MgFe2Rh3 intermetallic (P4/mmm) was studied in r2SCAN meta-GGA, where its mean Bader basin volume V_Bader of Mg equals 5.2 Å^3, its mean Bader basin volume V_Bader of Fe equals 10.3 Å^3 and its mean Bader basin volume V_Bader of Rh equals 19.2 Å^3.

GeSi7O16 (P3121) was studied in r2SCAN meta-GGA, where its mean Bader basin volume V_Bader of Ge equals 7.5 Å^3, its mean Bader basin volume V_Bader of Si equals 2.7 Å^3 and its mean Bader basin volume V_Bader of O equals 17.4 Å^3.

Within r2SCAN meta-GGA, the strontium manganese phosphide SrMn3P2 (C2/m) is found to have a mean Bader basin volume V_Bader of Sr of 19.8 Å^3, a mean Bader basin volume V_Bader of Mn of 13.3 Å^3 and a mean Bader basin volume V_Bader of P of 25.3 Å^3.

Within r2SCAN+rVV10, HgBeTe2 (P-4m2) is found to have a mean Bader basin volume V_Bader of Hg of 28.3 Å^3, a mean Bader basin volume V_Bader of Be of 3.3 Å^3 and a mean Bader basin volume V_Bader of Te of 40.3 Å^3.

Within r2SCAN meta-GGA, the strontium cobalt gold phosphide SrCoAuP (P4/nmm) is found to have a mean Bader basin volume V_Bader of Sr of 18.7 Å^3, a mean Bader basin volume V_Bader of Co of 11.9 Å^3, a mean Bader basin volume V_Bader of Au of 26.2 Å^3 and a mean Bader basin volume V_Bader of P of 22.3 Å^3.

Within r2SCAN+rVV10, the sodium lithium protactinium iodide NaLiPaI6 (P-31c) is found to have a mean Bader basin volume V_Bader of Na of 10.3 Å^3, a mean Bader basin volume V_Bader of Li of 4.2 Å^3, a mean Bader basin volume V_Bader of Pa of 22.4 Å^3 and a mean Bader basin volume V_Bader of I of 51.4 Å^3.

the radium iridium bromide Ra5IrBr5 (C2/m) was studied in r2SCAN+rVV10, where its mean Bader basin volume V_Bader of Ra equals 35.7 Å^3, its mean Bader basin volume V_Bader of Ir equals 51.2 Å^3 and its mean Bader basin volume V_Bader of Br equals 45.2 Å^3.

Within r2SCAN meta-GGA, Sr3Ag8In3 intermetallic (Immm) is found to have a mean Bader basin volume V_Bader of Sr of 20.0 Å^3, a mean Bader basin volume V_Bader of Ag of 24.9 Å^3 and a mean Bader basin volume V_Bader of In of 25.4 Å^3.

Within r2SCAN meta-GGA, the barium silver gallium germanide Ba2AgGa4Ge3 (P-4m2) is found to have a mean Bader basin volume V_Bader of Ba of 26.3 Å^3, a mean Bader basin volume V_Bader of Ag of 23.5 Å^3, a mean Bader basin volume V_Bader of Ga of 19.8 Å^3 and a mean Bader basin volume V_Bader of Ge of 24.8 Å^3.

Y6Rh5Au (Cmmm) was studied in r2SCAN meta-GGA, where its mean Bader basin volume V_Bader of Y equals 14.7 Å^3, its mean Bader basin volume V_Bader of Rh equals 25.9 Å^3 and its mean Bader basin volume V_Bader of Au equals 27.4 Å^3.

Within r2SCAN+rVV10, RbCrP2Se4S3 (C2) is found to have a mean Bader basin volume V_Bader of Rb of 29.2 Å^3, a mean Bader basin volume V_Bader of Cr of 10.5 Å^3, a mean Bader basin volume V_Bader of P of 12.8 Å^3, a mean Bader basin volume V_Bader of Se of 32.3 Å^3 and a mean Bader basin volume V_Bader of S of 29.0 Å^3.

Within r2SCAN meta-GGA, the lanthanum nickel iron sulfide La3NiFeS7 (P6_3) is found to have a mean Bader basin volume V_Bader of La of 20.7 Å^3, a mean Bader basin volume V_Bader of Ni of 10.6 Å^3, a mean Bader basin volume V_Bader of Fe of 11.4 Å^3 and a mean Bader basin volume V_Bader of S of 26.5 Å^3.

Within r2SCAN meta-GGA, the scandium tin silicide Sc6SnSi2 (Immm) is found to have a mean Bader basin volume V_Bader of Sc of 15.7 Å^3, a mean Bader basin volume V_Bader of Sn of 40.8 Å^3 and a mean Bader basin volume V_Bader of Si of 28.3 Å^3.

Ti3NbMn intermetallic (C2/m) was studied in r2SCAN meta-GGA, where its mean Bader basin volume V_Bader of Ti equals 14.2 Å^3, its mean Bader basin volume V_Bader of Nb equals 21.7 Å^3 and its mean Bader basin volume V_Bader of Mn equals 17.3 Å^3.

Within r2SCAN meta-GGA, HoAl2 intermetallic (Fd-3m) is found to have a mean Bader basin volume V_Bader of Ho of 18.0 Å^3 and a mean Bader basin volume V_Bader of Al of 20.7 Å^3.

mercury dibromide (P-3m1) was studied in r2SCAN+rVV10, where its mean Bader basin volume V_Bader of Hg equals 20.9 Å^3 and its mean Bader basin volume V_Bader of Br equals 33.5 Å^3.

Sr4InSn3 intermetallic (Pmm2) was studied in r2SCAN meta-GGA, where its mean Bader basin volume V_Bader of Sr equals 22.9 Å^3, its mean Bader basin volume V_Bader of In equals 46.4 Å^3 and its mean Bader basin volume V_Bader of Sn equals 48.0 Å^3.

Ti2NbIn intermetallic (P4/mmm) was studied in r2SCAN meta-GGA, where its mean Bader basin volume V_Bader of Ti equals 13.0 Å^3, its mean Bader basin volume V_Bader of Nb equals 22.0 Å^3 and its mean Bader basin volume V_Bader of In equals 25.3 Å^3.

Within r2SCAN meta-GGA, ZrTaMn4 (R3m) is found to have a mean Bader basin volume V_Bader of Zr of 14.4 Å^3, a mean Bader basin volume V_Bader of Ta of 19.0 Å^3 and a mean Bader basin volume V_Bader of Mn of 14.8 Å^3.

Within r2SCAN+U, the rubidium uranium oxide RbU2O6 (Imma) is found to have a mean Bader basin volume V_Bader of Rb of 33.1 Å^3, a mean Bader basin volume V_Bader of U of 14.9 Å^3 and a mean Bader basin volume V_Bader of O of 17.9 Å^3.

the barium silver gold oxide Ba4AgAuO6 (Cmcm) was studied in r2SCAN meta-GGA, where its mean Bader basin volume V_Bader of Ag equals 19.4 Å^3, its mean Bader basin volume V_Bader of Ba equals 23.8 Å^3, its mean Bader basin volume V_Bader of Au equals 18.2 Å^3 and its mean Bader basin volume V_Bader of O equals 14.5 Å^3.

ScHfAl intermetallic (P6_3/mmc) was studied in r2SCAN meta-GGA, where its mean Bader basin volume V_Bader of Sc equals 12.3 Å^3, its mean Bader basin volume V_Bader of Hf equals 21.8 Å^3 and its mean Bader basin volume V_Bader of Al equals 27.1 Å^3.

the thallium iron oxide Tl2Fe2O7 (R-3m) was studied in r2SCAN+U, where its mean Bader basin volume V_Bader of Tl equals 15.0 Å^3, its mean Bader basin volume V_Bader of Fe equals 7.0 Å^3 and its mean Bader basin volume V_Bader of O equals 11.8 Å^3.

Within r2SCAN+rVV10, C13H16N4OS (P-1) is found to have a mean Bader basin volume V_Bader of C of 9.6 Å^3, a mean Bader basin volume V_Bader of H of 5.9 Å^3, a mean Bader basin volume V_Bader of O of 17.4 Å^3, a mean Bader basin volume V_Bader of N of 13.1 Å^3 and a mean Bader basin volume V_Bader of S of 33.7 Å^3.

Within r2SCAN meta-GGA, Ba2Sr3Si4 (P21/c) is found to have a mean Bader basin volume V_Bader of Ba of 31.7 Å^3, a mean Bader basin volume V_Bader of Sr of 22.1 Å^3 and a mean Bader basin volume V_Bader of Si of 40.9 Å^3.

Within r2SCAN+rVV10, CaGeSe2 (Pm) is found to have a mean Bader basin volume V_Bader of Ca of 13.7 Å^3, a mean Bader basin volume V_Bader of Ge of 20.2 Å^3 and a mean Bader basin volume V_Bader of Se of 33.1 Å^3.

the strontium palladium platinum arsenide SrPd2PtAs (P4/nmm) was studied in r2SCAN meta-GGA, where its mean Bader basin volume V_Bader of Sr equals 17.3 Å^3, its mean Bader basin volume V_Bader of Pd equals 19.4 Å^3, its mean Bader basin volume V_Bader of Pt equals 23.8 Å^3 and its mean Bader basin volume V_Bader of As equals 17.9 Å^3.

the thallium lead indium iodide Tl3PbIn3I8 (R-3m) was studied in r2SCAN+rVV10, where its mean Bader basin volume V_Bader of Tl equals 33.7 Å^3, its mean Bader basin volume V_Bader of Pb equals 27.4 Å^3, its mean Bader basin volume V_Bader of In equals 32.1 Å^3 and its mean Bader basin volume V_Bader of I equals 50.6 Å^3.

SrCaPdAu intermetallic (F-43m) was studied in r2SCAN meta-GGA, where its mean Bader basin volume V_Bader of Sr equals 18.3 Å^3, its mean Bader basin volume V_Bader of Ca equals 14.5 Å^3, its mean Bader basin volume V_Bader of Pd equals 31.9 Å^3 and its mean Bader basin volume V_Bader of Au equals 33.8 Å^3.

Within r2SCAN meta-GGA, BaSiN2 (Cmce) is found to have a mean Bader basin volume V_Bader of Ba of 23.6 Å^3, a mean Bader basin volume V_Bader of Si of 3.3 Å^3 and a mean Bader basin volume V_Bader of N of 17.0 Å^3.

LiFeGe2O6 (C2/c) was studied in r2SCAN+U, where its mean Bader basin volume V_Bader of Li equals 3.3 Å^3, its mean Bader basin volume V_Bader of Fe equals 7.6 Å^3, its mean Bader basin volume V_Bader of Ge equals 7.7 Å^3 and its mean Bader basin volume V_Bader of O equals 13.8 Å^3.

SrMgGe3 (Cmcm) was studied in r2SCAN meta-GGA, where its mean Bader basin volume V_Bader of Sr equals 19.7 Å^3, its mean Bader basin volume V_Bader of Mg equals 7.2 Å^3 and its mean Bader basin volume V_Bader of Ge equals 30.1 Å^3.